First-principles data

Compound & Space group & Case & Method & Remark & Result \\
\hline
Al$_{4}$BaO$_{7}$ & C2/c, #15 & - & HSE06 hybrid DFT & doubtful: it includes the strain energy of another functional's geometry & ΔE$_{f}$ -3.2 eV/atom \\
Ir$_{2}$NbTiSiGe & P3m1, #156 & superlattice with a 1 + 1 repeat & MS-PBEl & - & V/N 15 Å3/atom \\
AmAuRaSe$_{3}$ & Cmcm, #63 & - & r2SCAN+rVV10 & - & calculated band gap of the insulating spin channel 1.73 eV \\
ScBe13 & Fm-3c & - & r2SCAN meta-GGA & - & ΔE$_{f}$ -0.2 eV/atom \\
BiAuBa & I4$_{1}$md, #109 & - & r2SCAN+rVV10 & - & ε$_{1}$ at 633 nm -2.6; ε$_{2}$ at 633 nm 20 \\
Y$_{2}$MnRu$_{3}$ & R$\bar{3}$m, No. 166 & - & r2SCAN meta-GGA & - & Y 4d electron count per atom (filled states) 2.1; occupied Y 4d band centre relative to E$_{F}$ -2.10 eV; Mn 3d electron count per atom (filled states) 5.5; occupied Mn 3d band centre relative to E$_{F}$ -2.79 eV; Ru 4d electron count per atom (filled states) 7.4; occupied Ru 4d band centre relative to E$_{F}$ -2.27 eV \\
ZnIr2Se4 & Fd-3m & - & r2SCAN meta-GGA & - & Fröhlich α (electrons) 0.096; polaronic binding energy of a conduction electron 1.7 meV; electron polaron effective mass 0.28 m_e; average energy of the polar longitudinal-optic modes 18 meV \\
C$_{10}$H$_{11}$Br$_{2}$CuNO$_{5}$S & P$\bar{1}$, #2 & - & r2SCAN+rVV10 & - & N 2p electron count per atom (filled states) 3.5; nitrogen 2p band centre (filled states only, valence band top at zero) -5.18 eV; H 1s electron count per atom (filled states) 0.6; hydrogen 1s band centre (filled states only, valence band top at zero) -5.95 eV; Cu 3d electron count per atom (filled states) 9.2; copper 3d band centre (filled states only, valence band top at zero) -2.54 eV \\
ScBaNaCl$_{6}$ & P$\bar{3}$1c, #163 & - & r2SCAN meta-GGA & - & band gap E$_{g}$ neglecting spin-orbit coupling (r2SCAN) 4.56 eV \\
Co$_{2}$Fe$_{5}$ & I4/mmm, #139 & - & r2SCAN meta-GGA & - & Fe 3d electron count per atom (filled states) 6.8; occupied Fe 3d band centre relative to E$_{F}$ -2.55 eV; Co 3d electron count per atom (filled states) 7.7; occupied Co 3d band centre relative to E$_{F}$ -3.01 eV \\
PtNi3Al4 & I4/mmm & neutral Pt vacancy, 32-atom cell & DFT (PBEsol) & - & DOS within ~0.4 eV of E$_{F}$ 0.435 states/eV per atom \\
RuMoV$_{3}$ & C2/m, #12 & - & r2SCAN meta-GGA & - & mean ε2 over 800–2500 nm (interband only, no Drude term) 48 \\